Computed values

crystal, space group, theory, result
Mg4Rh2Ag3, P-3m1, DFT-r2SCAN, absorptive part of the interband relative permittivity at 3 eV 8.8; absorptive part of the interband relative permittivity at 5 eV 3.4
Mg3Rh2Ag, P4/mmm, DFT-r2SCAN, absorptive part of the interband relative permittivity at 0.5 eV 44; absorptive part of the interband relative permittivity at 0.75 eV 44; absorptive part of the interband relative permittivity at 1 eV 46; absorptive part of the interband relative permittivity at 1.25 eV 31; absorptive part of the interband relative permittivity at 1.5 eV 23; absorptive part of the interband relative permittivity at 2 eV 13
La3Al2Si4, C2/m, DFT-r2SCAN, absorptive part of the interband relative permittivity at 0.5 eV 57; absorptive part of the interband relative permittivity at 0.75 eV 45; absorptive part of the interband relative permittivity at 1 eV 30; absorptive part of the interband relative permittivity at 1.25 eV 27; absorptive part of the interband relative permittivity at 1.5 eV 24; absorptive part of the interband relative permittivity at 2 eV 21
CeZnGa, P63/mmc, DFT-r2SCAN, absorptive part of the interband relative permittivity at 3 eV 9.3; absorptive part of the interband relative permittivity at 5 eV 11
Pd8GeP2, C2/m, DFT-r2SCAN, absorptive part of the interband relative permittivity at 3 eV 11; absorptive part of the interband relative permittivity at 5 eV 7.2
Hf3SiC2, P63/mmc, DFT-r2SCAN, absorptive part of the interband relative permittivity at 0.5 eV 19; absorptive part of the interband relative permittivity at 0.75 eV 15; absorptive part of the interband relative permittivity at 1 eV 15; absorptive part of the interband relative permittivity at 1.25 eV 19; absorptive part of the interband relative permittivity at 1.5 eV 21; absorptive part of the interband relative permittivity at 2 eV 20
HoCu3Mn4O12, Im-3, r2SCAN+U, absorptive part of the interband relative permittivity at 3 eV 6.0; absorptive part of the interband relative permittivity at 5 eV 6.2
YPd8P2, C2/m, DFT-r2SCAN, absorptive part of the interband relative permittivity at 3 eV 10; absorptive part of the interband relative permittivity at 5 eV 5.5
Ti6Ge5, Ibam, DFT-r2SCAN, absorptive part of the interband relative permittivity at 0.5 eV 48; absorptive part of the interband relative permittivity at 0.75 eV 33; absorptive part of the interband relative permittivity at 1 eV 29; absorptive part of the interband relative permittivity at 1.25 eV 29; absorptive part of the interband relative permittivity at 1.5 eV 28; absorptive part of the interband relative permittivity at 2 eV 22
SrMg2Cu4, I4/mcm, DFT-r2SCAN, absorptive part of the interband relative permittivity at 3 eV 7.4; absorptive part of the interband relative permittivity at 5 eV 3.4
W3Cr, Fm-3m, DFT-r2SCAN, absorptive part of the interband relative permittivity at 0.5 eV 66; absorptive part of the interband relative permittivity at 0.75 eV 59; absorptive part of the interband relative permittivity at 1 eV 76; absorptive part of the interband relative permittivity at 1.25 eV 41; absorptive part of the interband relative permittivity at 1.5 eV 32; absorptive part of the interband relative permittivity at 2 eV 25
Zr2PdIn, P4/mmm, DFT-r2SCAN, absorptive part of the interband relative permittivity at 0.5 eV 72; absorptive part of the interband relative permittivity at 0.75 eV 42; absorptive part of the interband relative permittivity at 1 eV 31; absorptive part of the interband relative permittivity at 1.25 eV 24; absorptive part of the interband relative permittivity at 1.5 eV 20; absorptive part of the interband relative permittivity at 2 eV 15
Cu2Zn7Ga2, C2/m, DFT-r2SCAN, absorptive part of the interband relative permittivity at 0.5 eV 148; absorptive part of the interband relative permittivity at 0.75 eV 111; absorptive part of the interband relative permittivity at 1 eV 69; absorptive part of the interband relative permittivity at 1.25 eV 49; absorptive part of the interband relative permittivity at 1.5 eV 39; absorptive part of the interband relative permittivity at 2 eV 33
La4Ag3Zn2, P-3m1, DFT-r2SCAN, absorptive part of the interband relative permittivity at 0.5 eV 86; absorptive part of the interband relative permittivity at 0.75 eV 58; absorptive part of the interband relative permittivity at 1 eV 29; absorptive part of the interband relative permittivity at 1.25 eV 28; absorptive part of the interband relative permittivity at 1.5 eV 28; absorptive part of the interband relative permittivity at 2 eV 19
VW2Cr, P4/mmm, DFT-r2SCAN, absorptive part of the interband relative permittivity at 0.5 eV 63; absorptive part of the interband relative permittivity at 0.75 eV 46; absorptive part of the interband relative permittivity at 1 eV 44; absorptive part of the interband relative permittivity at 1.25 eV 39; absorptive part of the interband relative permittivity at 1.5 eV 28; absorptive part of the interband relative permittivity at 2 eV 28
Sr2NiGe3, Pmm2, DFT-r2SCAN, absorptive part of the interband relative permittivity at 3 eV 10; absorptive part of the interband relative permittivity at 5 eV 7.1
MnCo5Al4, P4/mmm, DFT-r2SCAN, absorptive part of the interband relative permittivity at 3 eV 13; absorptive part of the interband relative permittivity at 5 eV 9.9
SrScAu2Ga2, P-3m1, DFT-r2SCAN, absorptive part of the interband relative permittivity at 0.5 eV 23; absorptive part of the interband relative permittivity at 0.75 eV 12; absorptive part of the interband relative permittivity at 1 eV 14; absorptive part of the interband relative permittivity at 1.25 eV 10; absorptive part of the interband relative permittivity at 1.5 eV 12; absorptive part of the interband relative permittivity at 2 eV 18
Y4InCBi, Cmcm, DFT-r2SCAN, absorptive part of the interband relative permittivity at 3 eV 12; absorptive part of the interband relative permittivity at 5 eV 8.2
Zr2CuGeSi3, Cmcm, DFT-r2SCAN, absorptive part of the interband relative permittivity at 3 eV 18; absorptive part of the interband relative permittivity at 5 eV 13
Sc2Mg2Pd, I4/mmm, DFT-r2SCAN, absorptive part of the interband relative permittivity at 3 eV 10; absorptive part of the interband relative permittivity at 5 eV 8.6
Mg3TaIr4, P4/mmm, DFT-r2SCAN, absorptive part of the interband relative permittivity at 3 eV 15; absorptive part of the interband relative permittivity at 5 eV 9.6
V2Co3Ni3, Pmmm, DFT-r2SCAN, absorptive part of the interband relative permittivity at 0.5 eV 55; absorptive part of the interband relative permittivity at 0.75 eV 44; absorptive part of the interband relative permittivity at 1 eV 54; absorptive part of the interband relative permittivity at 1.25 eV 52; absorptive part of the interband relative permittivity at 1.5 eV 55; absorptive part of the interband relative permittivity at 2 eV 46
Ac2Ir5B4, Fmmm, DFT-r2SCAN, absorptive part of the interband relative permittivity at 0.5 eV 5.9; absorptive part of the interband relative permittivity at 0.75 eV 16; absorptive part of the interband relative permittivity at 1 eV 18; absorptive part of the interband relative permittivity at 1.25 eV 20; absorptive part of the interband relative permittivity at 1.5 eV 23; absorptive part of the interband relative permittivity at 2 eV 21
LaPt2GeSb, P21/m, DFT-r2SCAN, absorptive part of the interband relative permittivity at 0.5 eV 49; absorptive part of the interband relative permittivity at 0.75 eV 26; absorptive part of the interband relative permittivity at 1 eV 21; absorptive part of the interband relative permittivity at 1.25 eV 18; absorptive part of the interband relative permittivity at 1.5 eV 16; absorptive part of the interband relative permittivity at 2 eV 14
La3Al3Sn2, Cmcm, DFT-r2SCAN, absorptive part of the interband relative permittivity at 0.5 eV 40; absorptive part of the interband relative permittivity at 0.75 eV 34; absorptive part of the interband relative permittivity at 1 eV 25; absorptive part of the interband relative permittivity at 1.25 eV 22; absorptive part of the interband relative permittivity at 1.5 eV 21; absorptive part of the interband relative permittivity at 2 eV 17
NdNi2Bi2, P4/nmm, DFT-r2SCAN, absorptive part of the interband relative permittivity at 3 eV 13; absorptive part of the interband relative permittivity at 5 eV 12
MgTi4AlN2, P-6m2, DFT-r2SCAN, absorptive part of the interband relative permittivity at 3 eV 12; absorptive part of the interband relative permittivity at 5 eV 11
YRh2Al5, Immm, DFT-r2SCAN, absorptive part of the interband relative permittivity at 3 eV 11; absorptive part of the interband relative permittivity at 5 eV 8.1
YCu3Au2, P6/mmm, DFT-r2SCAN, absorptive part of the interband relative permittivity at 0.5 eV 63; absorptive part of the interband relative permittivity at 0.75 eV 56; absorptive part of the interband relative permittivity at 1 eV 31; absorptive part of the interband relative permittivity at 1.25 eV 15; absorptive part of the interband relative permittivity at 1.5 eV 10; absorptive part of the interband relative permittivity at 2 eV 9.0
pentacopper silicide, Cm, DFT-r2SCAN, absorptive part of the interband relative permittivity at 0.5 eV 81; absorptive part of the interband relative permittivity at 0.75 eV 61; absorptive part of the interband relative permittivity at 1 eV 41; absorptive part of the interband relative permittivity at 1.25 eV 30; absorptive part of the interband relative permittivity at 1.5 eV 23; absorptive part of the interband relative permittivity at 2 eV 16
Sr2Pt3Al5, Ibam, DFT-r2SCAN, absorptive part of the interband relative permittivity at 0.5 eV 80; absorptive part of the interband relative permittivity at 0.75 eV 53; absorptive part of the interband relative permittivity at 1 eV 35; absorptive part of the interband relative permittivity at 1.25 eV 31; absorptive part of the interband relative permittivity at 1.5 eV 23; absorptive part of the interband relative permittivity at 2 eV 14